Simulation summary

Q: What does HISS give for Ba2MnP2O8 (space group C2/m) (+0.8% biaxial strain in the (001) plane)?
A: The conduction-band effective mass is 0.83 m0.

Q: What does r2SCAN+rVV10 give for NpBiK2S4 (space group P2/m)?
A: The conduction-band effective mass is 0.56 m0.

Task: estimate the DFT (r2SCAN) result for ZnCs3H5 (space group I4/mcm).
Answer: conduction-band effective mass 0.85 m0

Task: estimate the hybrid DFT (HSE06) result for C6H12O6Re2S2 (space group P-1) (at a pressure of 2 GPa) (remark: doubtful).
Answer: conduction-band effective mass 4.94 m0

Task: estimate the DFT (r2SCAN) result for V2BiGdO8 (space group I-4m2).
Answer: conduction-band effective mass 1.60 m0

Task: estimate the DFT-PBEsol result for SrBa2SO6 (space group Fm-3m).
Answer: conduction-band effective mass 0.49 m0

Q: What does DFT (r2SCAN) give for Ga4HgP4S (space group R3m)?
A: The conduction-band effective mass is 0.13 m0.

Q: What does DFT (r2SCAN) give for Fe3Ru3Ti2HfGe3 (space group Imm2) (remark: doubtful)?
A: The conduction-band effective mass is 1.46 m0.